Calculated properties

CsGaF4 (I-4m2) by DFT (LDA) -> cell volume (12 atoms) 210.0 Å³, volume per atom 17.50 Å³
NpPd2Ge2 (I4/mmm) by DFT (r2SCAN) -> unit cell volume 186.1 Å³, number of formula units Z 2
hydroxymagnesium bromide (P63mc) by DFT (PBE) -> volume of the unit cell (Z = 2) 118.2 Å³, volume per atom 14.77 Å³
KBa2V2O7 (I4mm) by PBE+U -> unit cell volume (Z = 2) 338.6 Å³
CsHBr2 (I4/mcm) by DFT (LDA) -> cell volume V (Z = 4) 493.6 Å³, volume per atom 30.85 Å³
Pd2Ag3 (C2/m) by EAM (force field) -> volume of the conventional unit cell (Z = 2) 159.4 Å³, volume per atom 15.94 Å³
Pb3Si2 (R-3m) by hybrid DFT (HSE06) -> unit-cell volume (hexagonal axes, Z = 6) 956.0 Å³
Y2AgHgGa4Al2 (C222) by hybrid DFT (HSE06) -> unit cell volume (20 atoms) 391.1 Å³, volume per atom 19.55 Å³
Nd4Te3 (I-43d) by r2SCAN+rVV10 -> unit cell volume 826.6 Å³, number of atoms in the cell 28
TmPt2 (Fd-3m) by LAK -> volume of the unit cell (Z = 8) 451.2 Å³
GeGaBiSe (P3m1) by HSE06+D3(BJ) -> unit cell volume 106.7 Å³, number of atoms in the cell 4
Pb4Sn2S3Se3 (Cm) by DFT (PBEsol) -> volume of the unit cell 634.7 Å³, number of formula units Z 2
cubic magnesium peroxide by optB88-vdW -> unit-cell volume 117.6 Å³, number of atoms in the cell 12, volume per atom 9.798 Å³
NbSiC2 (R3m) by PET-OMAD-S (machine-learned potential) -> cell volume (hexagonal axes) 145.9 Å³, number of formula units Z 3, volume per atom 12.16 Å³
Co3NiSi8 (Pm-3m) by DFT (PBE) -> unit cell volume 155.0 Å³, number of formula units Z 1
KNaPo (P4/nmm) by hybrid DFT (HSE06) -> volume of the conventional unit cell 226.4 Å³, number of formula units Z 2